Formula, Symmetry, Functional, EFG Vzz (O) [×10²¹ V/m²], O quadrupolar asymmetry parameter ηQ, Size of the O NMR quadrupolar coupling CQ [MHz], Highest ν_NQR(O) [MHz]
CrPaSiO6, P-31c, r2SCAN+U, 8.02, 0.62, 4.96, 1.40